Co2PdSi2 (P3m1) by BEEF-vdW (remark: another spin order may be lower) → total magnetic moment 1.20 μB per formula unit
tetragonal LiTaOF4 (P4/n) by r2SCAN+rVV10 → total magnetic moment 0.00 μB per formula unit
monoclinic MnFeGe2O6 (C2/c) by r2SCAN → total magnetic moment 0.00 μB per formula unit
rhombohedral MgAl2O4 (R3m) by r2SCAN → total magnetic moment 0.00 μB per formula unit
Ho2Sc3Se6 (C2/m) by r2SCAN (remark: 4f moments left out) → total magnetic moment 0.00 μB per formula unit
hexagonal Cr4GaC2As (P6_3/mmc) by r2SCAN → total magnetic moment 0.09 μB per formula unit
ZnSe by r2SCAN+rVV10 → total magnetic moment 0.00 μB per formula unit
monoclinic OsPS (P2_1/c) by r2SCAN → total magnetic moment 0.00 μB per formula unit
Pd5Hg3Cd5S3 (Pmmm) by r2SCAN+rVV10 → total magnetic moment 0.00 μB per formula unit
tetragonal CsTa4Ni20Cu4Te4 (P4/mmm) by r2SCAN+rVV10 → total magnetic moment 0.00 μB per formula unit
Ti9Se2 (Pbam) by r2SCAN → total magnetic moment 0.00 μB per formula unit
TiBr3 (P-1) by r2SCAN+U+rVV10 (remark: the magnetic order is undecided) → total magnetic moment 1.0 μB per formula unit
Sr2Hf7O16 (R-3) by HSE06 → total magnetic moment 0.00 μB per formula unit
Ba2PdH4 (P21/m) by r2SCAN+rVV10 → total magnetic moment 0.00 μB per formula unit
Ba3Zn2Ga4 (P-6m2) by r2SCAN → total magnetic moment 0.13 μB per formula unit
monoclinic C8H12Cl2CuN6 (P2_1/c) by r2SCAN+rVV10 → total magnetic moment 1.00 μB per formula unit
orthorhombic Li4GeO4 (Cmcm) by HSE06 → total magnetic moment 0.00 μB per formula unit
triclinic Ni6AgCu (P-1) by HSE06 (remark: another spin order may be lower) → total magnetic moment 5.38 μB per formula unit
monoclinic Tl3MnHf2Se6 (C2/m) by r2SCAN+rVV10 → total magnetic moment 4.76 μB per formula unit
WRu2Co (R-3m) by PBEsol (remark: another spin order may be lower) → total magnetic moment 1.94 μB per formula unit
tetragonal Cu2FeGaTe4 (P-4m2) by r2SCAN+rVV10 → total magnetic moment 0.00 μB per formula unit
orthorhombic MgCo2O3 (Immm) by r2SCAN (remark: not the ground state) → total magnetic moment 6.0 μB per formula unit
Li2CdNiF6 (R3) by r2SCAN+U → total magnetic moment 2.0 μB per formula unit
orthorhombic SrSn2O3 (Pnma) by r2SCAN+rVV10 → total magnetic moment 0.00 μB per formula unit
isoferroplatinum (Pt3Fe) by PBEsol (remark: other calculations of this phase find no net moment) → total magnetic moment 4.31 μB per formula unit
RaCuO2I (Cmcm) by HSE06 → total magnetic moment 0.00 μB per formula unit
MgCuAs (P4/nmm) by r2SCAN → total magnetic moment 0.00 μB per formula unit
trigonal Ti2O3 (P-31c) by PBE → total magnetic moment 0.31 μB per formula unit
orthorhombic TaRhPt (Imm2) by r2SCAN → total magnetic moment 0.00 μB per formula unit
triclinic Ca2MnSbO6 (P-1) by r2SCAN+U+rVV10 → total magnetic moment 4.0 μB per formula unit
tetragonal NiGa2Se4 (P-42m) by r2SCAN (remark: another spin order may be lower) → total magnetic moment 2.00 μB per formula unit
Mg4Mo2O9 (P-3c1) by HSE06 → total magnetic moment 0.00 μB per formula unit